1. monoclinic SrCaThTe4 (space group P2/m, No. 10): r2SCAN+rVV10 magnetic moment per formula unit 0.00 μB
2. normal spinel MnGa2O4: vdW-DF-cx total magnetic moment 0.00 μB/formula unit